Compound, Space group, System, Functional, Peak relaxation-time-normalized power factor at room temperature [×10¹⁰ W/(m K² s)], Peak relaxation-time-normalized power factor at 600 K [×10¹⁰ W/(m K² s)], Peak relaxation-time-normalized power factor at 900 K [×10¹⁰ W/(m K² s)]
trigonal ScAgP2S6, P-31c, free carriers (electrons), HSE06 with spin–orbit coupling, 21, 30, 34